Within r²SCAN+rVV10, PtS2Cl6 (space group P-1, No. 2) is found to have a m_e* of 0.86 m_e.